P2$_{1}$/c Pd$_{7}$Se$_{2}$ (001)/C2/m CuAl (10$\bar{1}$) junction by r2SCAN+rVV10 => interface separation energy 3.72 J/m², minimum interfacial distance 2.38 Å, contact potential difference Φ(Pd$_{7}$Se$_{2}$) − Φ(CuAl) 0.265 eV
Ni$_{3}$Pd$_{3}$GeSi$_{5}$ in P4mm, tetragonal, -2.4% [110] uniaxial strain by GGA-PBEsol => atomic volume 12.8 Å³/atom
CuLiNa$_{4}$F$_{8}$ in Cmmm, orthorhombic by r²SCAN => m*$_{DOS}$ (electrons) 15 m0, effective density of states in the conduction band at room temperature 1.5e+21 cm⁻³, gap to the next-higher conduction band in the same spin channel 0.12 eV, DOS effective mass m*$_{DOS}$ (holes) 22 m0, N$_{v}$ at room temperature 2.5e+21 cm⁻³, E(VB) − E(VB−1) in the spin channel of the valence-band maximum 0.19 eV
ZrHfO$_{4}$ in P$\bar{4}$m2, tetragonal, point defect V$_{\mathrm{O}}$, on the 2g position, fractional coordinates 0, 0.5, 0.2 by r2SCAN with HSE06 band edges (remark: further charges may be stable) => (2+/0) defect level above the top of the valence band 4.61 eV, (2+/0) defect level below the bottom of the conduction band 1.35 eV